An arsenic substitutional on selenium (As(Se)) in Y2Se3 (Fddd, no. 70) (32h site at (0.12, 0.37, 0.21)) was studied in r2SCAN+rVV10 with HSE06 band edges, where its (3+/1+) CTL above the VBM equals 0.20 eV, its (3+/1+) CTL below the CBM equals 1.87 eV, its acceptor ionization energy (0/1−) equals 0.89 eV and its (0/1−) CTL below the CBM equals 1.18 eV.
NbHf2C2 (C2/c, no. 15) was studied in r2SCAN, where its elastic constant C11 equals 409 GPa, its elastic constant C12 equals 96.5 GPa, its elastic constant C13 equals 130 GPa, its elastic constant C22 equals 322 GPa, its elastic constant C23 equals 99.4 GPa and its elastic constant C33 equals 400 GPa.
The (102) surface of BeZnPo2 (I-42d) was studied in r2SCAN+rVV10, where its E_surf equals 0.41 J m-2.
Rb2Tl3InCl6 (C2/m) was studied in r2SCAN+rVV10, where its In–Cl nearest-neighbor distance equals 3.16 Å, its Tl–Cl nearest-neighbor distance equals 3.17 Å and its Rb–Cl nearest-neighbor distance equals 3.22 Å.
The (100) facet of BiGaNi2Hf2 (I-42d, no. 122) (8.5 Å thick film) was studied in optB86b-vdW, where its workfunction equals 4.15 eV.
Sc4ZrTiIn6 (I4/mmm) was studied in HISS, where its net magnetization equals 0.27 Bohr magnetons per atom.
CdCu2SiSTe2Se (Cm, no. 8) (strained +3.6% in shear between [100] and [010]) was studied in PBEsol, where its softest optical mode frequency at q = 0 (negative if unstable) equals 39.19 1/cm.
Within r2SCAN, MnPr2BaS5 (I4/mcm, no. 140) is found to have a Mn–S nearest-neighbor distance of 2.33 Å, a Pr–S nearest-neighbor distance of 2.81 Å and a Ba–S nearest-neighbor distance of 3.42 Å.
The (1-10) surface of C18H12F4MnN2O6 (P-1) (ending in H (out of CH) over N, C (out of CF), H, C, C, H, C (out of CO2), C, half a plane of H and 2 H and, on the other side, ending in half a plane of H over H, 2 O (out of CO2), F (out of CF), C (out of CH) and C) was studied in r2SCAN+rVV10, where its average surface energy of the two slab faces equals 0.22 J m-2 and its half the trace of the mean surface stress tensor (tensile positive) equals 0.2 N/m.
a P-4m2 InGaSb2(100) [zincblende (110)]/F-43m SiGe(110) junction was studied in r2SCAN+rVV10, where its interfacial work of separation equals 1.41 J m-2, its minimum atom–atom distance between film and substrate equals 2.38 Å and its interfacial dipole energy equals -0.541 eV.
Within r2SCAN, SbO2F (C2/c, no. 15) is found to have a Sb 5s orbital occupancy per atom of 0.7, a band center ε_5s − E_VBM of occupied Sb states of -8.30 eV, a Sb 5p orbital occupancy per atom of 1.0, a band center ε_5p − E_VBM of occupied Sb states of -5.00 eV, an O 2p orbital occupancy per atom of 5.0 and a band center ε_2p − E_VBM of occupied O states of -1.87 eV.
Ca3NP (P6_3/mmc, no. 194) was studied in HSE06, where its softest optical mode frequency at q = 0 (negative if unstable) equals -44.15 1/cm.